Calculated properties

La4Se3SO4 in Cm, #8
functional: PBEsol
unit cell volume: 477.8 Å³
number of formula units Z: 2

MgTiPd2 in Fm-3m
functional: PBEsol
cell volume V (16 atoms): 246.0 Å³
volume per atom: 15.37 Å³